Computed values

NaSnAs [P63mc]; r²SCAN+rVV10; density: 4.47 g/cm³; energy above competing phases: -23 meV/atom; cohesive energy: 2.97 eV/atom
BaFe₂S₃ [Cmcm]; r²SCAN+rVV10; density: 4.37 g/cm³; cohesive energy: 4.79 eV/atom
PbI2 [R3m]; r²SCAN+rVV10; density: 6.06 g/cm³; cohesive energy: 2.69 eV/atom [measured: PbI2 (P-3m1): cohesive energy 139.7 kcal/mol; PbI2 (hexagonal (brucite type), P-3m1): density 6.16 g/cm³]
ZnIn₂SnN₄ [I4̄]; DFT (r2SCAN); density: 6.72 g/cm³; energy above competing phases: 16 meV/atom; cohesive energy: 3.66 eV/atom